[DFT-PBEsol] Mn2SSe (#21): magnetic moment per formula unit = 0.00 μB
[DFT (LDA)] Hf3Ni4Ge4 (#71): magnetic moment per formula unit = 0.00 μB
[OFR2] L21 MnCo2Si: magnetic moment per formula unit = 5.0 μB
[DFT (LDA)] Sc2Co3Cu2Au2 (Fmm2) (remark: another spin order may be lower): magnetic moment per formula unit = 3.05 μB
[DFT-PBEsol] Zr6TiV3Ag2 (#65) (remark: doubtful): magnetic moment per formula unit = 0.33 μB
[rev-vdW-DF2] Tl2Pb2O3 (I213): magnetic moment per formula unit = 0.00 μB
[DFT-PBE] tin triphosphide (#166): magnetic moment per formula unit = 0.00 μB
[r2SCAN+U] UTi2O6 (#12) (remark: the magnetic order is undecided): magnetic moment per formula unit = 2.00 μB
[DFT (r2SCAN)] perovskite InCrO3: magnetic moment per formula unit = 0.00 μB
[DFT (r2SCAN)] CrIn2SbO8 (#65) (remark: other calculations of this phase find no net moment): magnetic moment per formula unit = 1.00 μB
[DFT (LDA)] W2VSe4Te2 (P3m1): magnetic moment per formula unit = 0.48 μB
[DFT (r2SCAN)] LiAg3 (I4/mmm): magnetic moment per formula unit = 0.00 μB